DFT results

Formula  Symmetry  Method  Efficiency of a flat lens's zone at 633 nm [%]
Mg₃Al₄C₄S  R-3m, rhombohedral  Meep, on r2SCAN with the gap of HSE06  67